hexagonal Y₃Rh₉Sn₃Ge₂ (P6̄2m)
functional: DFT (r2SCAN)
real part of the dielectric function at 633 nm: -0.96
imaginary part of the dielectric constant at a wavelength of 633 nm: 21

tetragonal BeZnSi₂As₄ (I4̄), at 300 kelvin
functional: DFT (r2SCAN)
frequency below which phonons contribute 50% of κ_L in 100 nm grains: 81 cm^-1
frequency below which phonons contribute 90% of κ_L in 100 nm grains: 171 cm^-1

orthorhombic Mg₂Zr₃PdPt₂Al (Amm2)
functional: DFT (r2SCAN)
shear modulus: 46.8 GPa
modulus of elasticity in tension: 125 GPa
Poisson's ratio: 0.34
ρ: 8.42 g/cm3
inverse volume compressibility: 129 GPa
universal elastic anisotropy (A_U): 1.0

tetragonal CoNiSi₄ (P4/mmm)
functional: DFT (r2SCAN)
percent a-axis strain at 1% volumetric strain: 0.33
relative change in cell parameter c (%) for a relative volume change of 1%: 0.33